Formula, Symmetry, Functional, Remark, Result
monoclinic AlAgSr2, C2, MACE-MPA-0 (machine-learned potential), doubtful: it relaxed to a cell whose proportions differ from the given one's by over 8%, unit cell volume 263.8 Å³; number of atoms in the cell 8; volume per atom 32.97 Å³
tetragonal Ti2PbBaO6, P4mm, r2SCAN, -, volume of the unit cell 130.0 Å³; number of formula units Z 1